Computed values

DFT (r2SCAN) run on orthorhombic Y₂PtAu₃ [#25] finished: real permittivity ε′ at 633 nm = -5.2, ε2 at 633 nm = 9.5